According to GGA-PBE, tetragonal V5B2P (I4/mcm) has a cell volume of 348.2 Å³ and a number of formula units Z of 4.

According to GGA-PBEsol, rhombohedral LiNi2IO6 (R3) has a unit cell volume (hexagonal axes, 30 atoms) of 308.7 Å³.

According to GGA-PBE, Nb5Si3 (P63/mcm) has a unit cell volume (16 atoms) of 261.3 Å³ and a volume per atom of 16.33 Å³.

According to r²SCAN, Nb8Ta3AlMo4 (Pm-3m) has a cell volume V (Z = 1) of 275.8 Å³ and a volume per atom of 17.24 Å³.

According to GFN1-xTB (tight binding), TaMo3S8 (P-6m2) has a unit-cell volume of 211.7 Å³ and a number of atoms in the cell of 12.

At the HSE06 level, hexagonal neptunium diboride (NpB2) (P6/mmm) shows a unit cell volume of 36.10 Å³ and a number of formula units Z of 1.

At the r2SCAN+rVV10 level, tetragonal CaGeTe2 (P4/mmm) shows a unit cell volume (Z = 1) of 117.7 Å³.

According to LDA, rhombohedral CuNbS3 (R-3) has a conventional cell volume (hexagonal axes) of 506.6 Å³ and a number of formula units Z of 6.

According to GGA-PBEsol, α-quartz GeO2 (P3221) has a volume of the unit cell (9 atoms) of 122.6 Å³ and a volume per atom of 13.62 Å³.

According to r²SCAN, Heusler Ni2MnIn has a cell volume of 219.4 Å³ and a number of atoms in the cell of 16.

At the optB88-vdW level, IrNiCu (P3m1) shows a volume of the unit cell (Z = 1) of 38.35 Å³.

At the r2SCAN+rVV10 level, Nb2Cr2CN (P4mm) shows a cell volume V (Z = 1) of 68.40 Å³.

According to GGA-PBEsol, tetragonal MoVC (I-42d) has a volume of the conventional unit cell (24 atoms) of 280.6 Å³ and a volume per atom of 11.69 Å³.

At the r²SCAN level, rhombohedral Sn4SbTe2 (R-3m) shows a volume of the unit cell (hexagonal axes) of 3401 Å³ and a number of formula units Z of 15.

According to r²SCAN, tetragonal Y2Ir2Se (I4/mmm) has a volume of the unit cell of 431.0 Å³ and a number of formula units Z of 4.

According to HSE06, rhombohedral GaAl3BAs5 (R3m) has a conventional cell volume (hexagonal axes, Z = 3) of 632.7 Å³.